Formula & Space group & System & Method & Result \\
\hline
CuNiIrBa & R3m, no. 160 & +1.6% (0001) biaxial strain, out-of-plane dimension fixed & PET-OMat-S (machine-learned potential) & frequency of the lowest Γ-point optical mode (negative values denote imaginary frequencies) 46.05 cm⁻¹ \\
Hg3MgSe4 & R3m & - & PBEsol & frequency of the lowest Γ-point optical mode (negative values denote imaginary frequencies) 19.15 cm⁻¹ \\
Ga₆InP₇ & R3m, no. 160 & +1% biaxial strain parallel to (0001) & HSE06 & frequency of the lowest Γ-point optical mode (negative values denote imaginary frequencies) 42.74 cm⁻¹ \\
ScCuIn & F-43m & - & PBEsol & frequency of the lowest Γ-point optical mode (negative values denote imaginary frequencies) 163.5 cm⁻¹; electronic mean free path ℓ at room temperature 3.243 nm \\
TaSi₂ & Fddd, no. 70 & - & HSE06 & frequency of the lowest Γ-point optical mode (negative values denote imaginary frequencies) 153.8 cm⁻¹ \\
Ga7AlN5As3 & P3m1 & -4.5% biaxial strain in the (0001) plane, other dimensions held & PBEsol & frequency of the lowest Γ-point optical mode (negative values denote imaginary frequencies) -33.69 cm⁻¹ \\
AlZn₃Ni₄ & I4/mmm, no. 139 & at 7.5 gigapascals & PBEsol & frequency of the lowest Γ-point optical mode (negative values denote imaginary frequencies) 174.3 cm⁻¹ \\
2H-CuAlO2 & P63/mmc & +1.6% biaxial strain in the (10-10) plane, other dimensions held & PBEsol & frequency of the lowest Γ-point optical mode (negative values denote imaginary frequencies) 82.28 cm⁻¹ \\